First-principles data

monoclinic KNH2SeO3 (No. 14) by r2SCAN+rVV10 => hole effective mass along b 10 m_0, hole effective mass at 2° from [101] 13 m_0, hole effective mass at 5° from [10−1] 40 m_0
triclinic Cd(CH4N2S)2(SCN)2 (No. 2), conduction-band electrons by r2SCAN + SOC => maximum power factor divided by relaxation time at 300 K 10 ×10¹⁰ W/(m K² s), maximum power factor divided by relaxation time at 600 K 14 ×10¹⁰ W/(m K² s), maximum power factor divided by relaxation time at 900 K 14 ×10¹⁰ W/(m K² s)
C26H36N4O6 (P-1) by r2SCAN+rVV10 => conduction-band effective mass 5.70 m_0
monoclinic Sc4CBr4Cl (No. 12) by r2SCAN+rVV10 => electric field gradient (EFG) Vzz at carbon nuclei -0.77 ×10²¹ V/m², EFG asymmetry parameter η at the C site 0.17, electric field gradient (EFG) Vzz at chlorine nuclei -9.21 ×10²¹ V/m², EFG asymmetry parameter η at the Cl site 0.42, magnitude of the Cl quadrupole coupling constant 18.2 MHz, highest Cl NQR frequency 9.37 MHz
Rh2P (111)/Lu2Si2O7 (110) by r2SCAN+rVV10 => minimum interfacial distance 2.16 Å, interface dipole barrier 0.52 eV
hexagonal LaAgSi (No. 186) by r²SCAN => La 5d partial density of states at the Fermi level per eV per La atom 0.28, La 4f partial density of states at the Fermi level per eV per La atom 0.019, Ag 4d partial density of states at the Fermi level per eV per Ag atom 0.031, Si 3p partial density of states at the Fermi level per eV per Si atom 0.070
ZrTi3C2S2 (P3m1), neutral C vacancy (next to 6 Ti), 32-atom cell, from the pure elements by r²SCAN => formation energy E_f 3.18 eV
monoclinic Al2Ge2O7 (No. 12) by PBEsol (remark: doubtful) => hole effective mass (harmonic mean over directions) 1.822 m_0
YSb3S6 (P21/m) by r2SCAN+rVV10 => electric field gradient (EFG) Vzz at yttrium nuclei 1.62 ×10²¹ V/m², EFG asymmetry parameter η at the Y site 0.22
CuC3NH4I (P-1), Si on N's site by DD-RSH-CAM => (+1/0) defect level above the top of the valence band 0.97 eV, donor ionization energy (+1/0) 2.39 eV, acceptor ionization energy (0/-1) 1.96 eV, (0/-1) defect level below the bottom of the conduction band 1.41 eV
rhombohedral Tl2PuBrCl4 (No. 166) by r2SCAN+rVV10 => hole eff. mass (ab plane) 3.5 m_0
monoclinic double perovskite Sr2CrSbO6 (No. 12) by HSE06 => calculated band-gap energy 3.12 eV
VGe (P213) by r²SCAN => small-sphere absorption in water over the 400–700 nm range 13 μm²/μm³, small-sphere absorption in water over the 700–1350 nm range 4.9 μm²/μm³
alpha-quartz GeO2, +4.5% shear strain between [1-100] and [11-20] by r²SCAN => average distance from each atom to its closest neighbor 1.742 Å, shortest Ge–X distance (X in the first shell) 1.741 Å, maximum first-shell bond length around germanium 1.750 Å
skutterudite ThOs4As12 by HSE06 => calculated band-gap energy 0.71 eV
orthorhombic Bi2CuIrO8 (No. 65) by r²SCAN => magnetisation μ0M 0.17 T, spin polarisation P(EF) -69 %